When BaAs2O6 (C2/c, No. 15) (temperature: 300 K) is calculated with r2SCAN meta-GGA, the frequency below which heat is carried in 100 nm grains (50%) is 70 cm-1 and the frequency below which heat is carried in 100 nm grains (90%) is 356 cm-1.

When La3Al5O12 garnet (temperature: 600 K) is calculated with r2SCAN meta-GGA, the frequency below which heat is carried in 100 nm grains (50%) is 58 cm-1 and the frequency below which heat is carried in 100 nm grains (90%) is 294 cm-1.

We ran r2SCAN meta-GGA on CuGaCr4S8 (F-43m) (at 300 K) and found that its frequency below which heat is carried in 100 nm grains (50%) is 77 cm-1 and its frequency below which heat is carried in 100 nm grains (90%) is 171 cm-1.

When Y3GaS6 (Cmc21, No. 36) (temperature: 600 K) is calculated with r2SCAN meta-GGA, the frequency below which heat is carried in 100 nm grains (50%) is 52 cm-1 and the frequency below which heat is carried in 100 nm grains (90%) is 129 cm-1.

When Tb4N2Se3 (C2/m, No. 12) (temperature: 600 K) is calculated with r2SCAN meta-GGA, the frequency below which heat is carried in 100 nm grains (50%) is 59 cm-1 and the frequency below which heat is carried in 100 nm grains (90%) is 349 cm-1.

We ran r2SCAN meta-GGA on gadolinium orthovanadate (P4/nbm, No. 125) (temperature: 300 K) and found that its frequency below which heat is carried in 100 nm grains (50%) is 93 cm-1 and its frequency below which heat is carried in 100 nm grains (90%) is 361 cm-1.

We ran r2SCAN meta-GGA on Sr2AgAuO4 (C2/m, No. 12) (temperature: 300 K) and found that its frequency below which heat is carried in 100 nm grains (50%) is 74 cm-1 and its frequency below which heat is carried in 100 nm grains (90%) is 285 cm-1.

When GeSi64 (P-43m) (at 600 K) is calculated with r2SCAN meta-GGA, the frequency below which heat is carried in 100 nm grains (50%) is 151 cm-1 and the frequency below which heat is carried in 100 nm grains (90%) is 299 cm-1.

We ran r2SCAN meta-GGA on Eu7Cl2F12 (P-6, No. 174) (temperature: 300 K) and found that its frequency below which heat is carried in 100 nm grains (50%) is 40 cm-1 and its frequency below which heat is carried in 100 nm grains (90%) is 111 cm-1.

When Mn3OF5 (C2/m, No. 12) (temperature: 300 K) is calculated with r2SCAN+U, the frequency below which heat is carried in 100 nm grains (50%) is 82 cm-1 and the frequency below which heat is carried in 100 nm grains (90%) is 199 cm-1.

When ZnZrNb2O8 (P2) (at 600 K) is calculated with r2SCAN meta-GGA, the frequency below which heat is carried in 100 nm grains (50%) is 78 cm-1 and the frequency below which heat is carried in 100 nm grains (90%) is 363 cm-1.

We ran r2SCAN meta-GGA on ThPtSn (F-43m) (at 600 K) and found that its frequency below which heat is carried in 100 nm grains (50%) is 61 cm-1 and its frequency below which heat is carried in 100 nm grains (90%) is 132 cm-1.

When ordered AgBSe0.5S1.5 (C2, No. 5) (temperature: 300 K) is calculated with r2SCAN meta-GGA, the frequency below which heat is carried in 100 nm grains (50%) is 57 cm-1 and the frequency below which heat is carried in 100 nm grains (90%) is 309 cm-1.

When monostrontium ruthenate (C2/m, No. 12) (temperature: 600 K) is calculated with r2SCAN meta-GGA, the frequency below which heat is carried in 100 nm grains (50%) is 109 cm-1 and the frequency below which heat is carried in 100 nm grains (90%) is 420 cm-1.

We ran r2SCAN meta-GGA on NaSr3TaO6 (R-3c) (at 600 K) and found that its frequency below which heat is carried in 100 nm grains (50%) is 67 cm-1 and its frequency below which heat is carried in 100 nm grains (90%) is 226 cm-1.

We ran r2SCAN+rVV10 on ordered SrSe0.8S0.2 (I4/mmm, No. 139) (temperature: 600 K) and found that its frequency below which heat is carried in 100 nm grains (50%) is 76 cm-1 and its frequency below which heat is carried in 100 nm grains (90%) is 126 cm-1.